Computed values

| Formula | Space group | Method | Result |
|---|---|---|---|
| tetragonal GaPdY₂ | #123 | r²SCAN+SOC | conventional cell volume (Z = 1) 88.46 Å³ |
| Gd4Mg2Pd3 | Cmmm | DFT (r2SCAN) | volume of the conventional unit cell 890.3 Å³; number of formula units Z 4; volume per atom 24.73 Å³ |
| cubic BiSr₃O | #221 | DFT (PBEsol) | unit cell volume 134.6 Å³; number of atoms in the cell 5; volume per atom 26.92 Å³ |
| Ba24HgHf5O36 | P-3 | r²SCAN0 | unit-cell volume (Z = 1) 1195 Å³ |
| hexagonal YSeF | #187 | DFT (PBEsol) | unit-cell volume 53.00 Å³; number of atoms in the cell 3 |
| tetragonal Ra₂SbBr | #141 | HSEsol | unit cell volume 716.3 Å³; number of atoms in the cell 16 |
| trigonal Al₂InP₂As | #156 | PET-MAD-S 1.6 (machine-learned potential) | conventional cell volume 137.9 Å³; number of formula units Z 1 |
| rhombohedral InZnAsSe | #160 | r²SCAN+rVV10 | unit-cell volume (hexagonal axes) 305.8 Å³; number of atoms in the cell 12 |
| orthorhombic MoTi₂₃N₂₅Br₁₂F₁₁ | #25 | r²SCAN+rVV10 | conventional cell volume 1161 Å³; number of formula units Z 1 |
| monoclinic AlMgSr₂N₃ | #14 | DFT (r2SCAN) | cell volume V 416.6 Å³; number of atoms in the cell 28 |
| monoclinic In₂YK₃O₆ | #12 | DFT (r2SCAN) | cell volume V 359.8 Å³; number of formula units Z 2 |
| tetragonal Pt₆TiIn | #123 | SevenNet-0 (machine-learned potential) | unit cell volume (8 atoms) 128.5 Å³; volume per atom 16.06 Å³ |
| Ce2NpO6 | P-3m1 | DFT (r2SCAN) | cell volume (Z = 1) 120.2 Å³ |
| hexagonal SnTi₂ | #189 | DFT (r2SCAN) | unit cell volume 171.2 Å³; number of atoms in the cell 9 |
| ErAl3(BO3)4 | R32 | DFT (r2SCAN) | unit cell volume (hexagonal axes) 535.8 Å³; number of atoms in the cell 60 |
| hexagonal TiZr₅ | #189 | DFT (r2SCAN) | unit cell volume 134.7 Å³; number of formula units Z 1 |
| rock-salt ZnS | Fm-3m | rev-vdW-DF2 | unit cell volume 131.1 Å³; number of atoms in the cell 8 |
| Hf3ScAs2 | P-4m2 | PET-OMat-S (machine-learned potential) | volume of the conventional unit cell 115.0 Å³; number of atoms in the cell 6; volume per atom 19.17 Å³ |
| hexagonal SnPtBa | #187 | MS-PBEl | volume of the conventional unit cell (3 atoms) 90.55 Å³; volume per atom 30.18 Å³ |
| trigonal Ta₃HfC₂O₂ | #156 | MACE-MPA-0 (machine-learned potential) | unit cell volume 92.56 Å³; number of formula units Z 1 |
| Al3TiO6 | R32 | DFT (r2SCAN) | cell volume (hexagonal axes) 540.0 Å³; number of atoms in the cell 60 |
| tetragonal ZrHf₃O₈ | #121 | DFT (PBEsol) | cell volume V 260.8 Å³; number of formula units Z 2 |
| rock-salt CsBr | Fm-3m | DFT (PBEsol) | unit cell volume (Z = 4) 373.5 Å³ |
| orthorhombic AlPd₂Ca | #59 | N12 | cell volume (8 atoms) 152.3 Å³ |